{"formula": "trigonal GeSb4Te7", "case": "[0001]–[1-100] shear strain: +4.5%", "xc": "SCAN+rVV10", "energy relative to the unstrained cell [meV/atom]": 6.443, "shear stress [GPa]": 1.490}
{"formula": "Cu4Hf3Ge2", "sg": "#189", "xc": "r2SCAN", "shear modulus [GPa]": 81.7, "Young's modulus [GPa]": 208, "Poisson ratio": 0.28, "density [g/cm³]": 11.2, "hydrostatic bulk modulus [GPa]": 154, "universal anisotropy index": 0.36}